First-principles data

Mn₄Fe₂GeSi (P-4m2) by r2SCAN => site moments (Fe) 1.96 μB, site moments (Si) -0.03 μB
Zr4CoZn (P4/mcc) by r2SCAN => site moments (Co) 0.40 μB
YbSiF7 (P21) by r2SCAN => site moments (Yb) 0.97 μB
Fr₂TlVF₆ (R-3m) by r2SCAN+U => site moments (V) 1.55 μB
Eu₂ZnNiO₆ (P2₁/c) by r2SCAN+U => site moments (Eu) 5.99 μB, site moments (Ni) 0.11 μB
C₁₂H₄₄Cl₂MnN₈O₁₀ (P-1) by r2SCAN+U+rVV10 => site moments (Mn) 4.28 μB
MnPd₅Sb (P4/mmm) by r2SCAN => site moments (Mn) 4.25 μB
Sr₂PuHfO₆ (C2/m) by r2SCAN => site moments (Pu) 3.54 μB
Fe₂RhPt₃ (Cmmm) by r2SCAN => site moments (Fe) 3.41 μB, site moments (Rh) 0.78 μB
Zr₆FeAu₂ (P-62m) by r2SCAN => site moments (Fe) 0.89 μB
FeNiIr₂ (I-4m2) by r2SCAN => site moments (Fe) 3.15 μB, site moments (Ni) 0.62 μB
Cu₆FeSnS₈ (F-43m) by r2SCAN => site moments (Cu) -0.17 μB, site moments (Fe) 3.33 μB
Li2CaPuF8 (I-4) by r2SCAN => site moments (Pu) 3.56 μB
FeNiIr6 (P4/mmm) by r2SCAN => site moments (Ni) 0.89 μB
BaGdSi₄N₇ (P6₃mc) by r2SCAN => site moments (Gd) 6.86 μB
Li2CuRhO4 (P2/m) by r2SCAN => site moments (Cu) 0.45 μB, site moments (Rh) -0.41 μB
RbNpTiO₅ (C2/c) by r2SCAN+U => site moments (Np) 1.81 μB
Na3EuF7 (Cm) by r2SCAN => site moments (Eu) 5.47 μB
HfMnPt₂ (P4/mmm) by r2SCAN => site moments (Hf) -0.04 μB, site moments (Mn) 4.05 μB, site moments (Pt) 0.09 μB
KTlAgF₆ (C2) by r2SCAN => site moments (Ag) 0.59 μB
LaMgGe (Pnma) by r2SCAN => site moments (La) 0.27 μB, site moments (Mg) 0.04 μB, site moments (Ge) -0.04 μB
V₄Cr (R-3m) by r2SCAN => site moments (Cr) -0.74 μB
MnPd₆Ge (P4/mmm) by r2SCAN => site moments (Mn) 4.19 μB
Ti₉In₂Ga (P4/mmm) by r2SCAN => site moments (In) -0.06 μB, site moments (Ga) -0.09 μB
MnCo2Ru (P4/mmm) by r2SCAN => site moments (Mn) -3.55 μB, site moments (Co) 1.85 μB, site moments (Ru) 0.92 μB
Ce2SeBr2 (R-3m) by r2SCAN+rVV10 => site moments (Ce) 1.09 μB
NaNp2S3 (Immm) by r2SCAN => site moments (Np) 3.77 μB
SrEu(CN₂)Br₂ (Cm) by r2SCAN => site moments (Eu) 6.80 μB
CrSn₂F₆ (C2/c) by r2SCAN+U+rVV10 => site moments (Cr) 3.12 μB
Cs3SrCr2Cl9 (C2) by r2SCAN+U+rVV10 => site moments (Cr) 3.45 μB
PaNp2S6 (Immm) by r2SCAN => site moments (Pa) 0.09 μB, site moments (Np) 3.34 μB
VCr₅ (Cmmm) by r2SCAN => site moments (V) -1.47 μB